First-principles data

Task: estimate the WC result for Y3AlO (Pm-3m).
Answer: Hill-averaged Poisson ratio 0.249, longitudinal sound speed in the polycrystalline material 5.647 km/s, transverse acoustic velocity vT in polycrystalline form 3.262 km/s and θD from the mean sound velocity 393.2 K

Q: What does DFT-r2SCAN give for In2AgSrGe (I4mm, no. 107)?
A: The volume per atom is 24.9 Å^3/atom.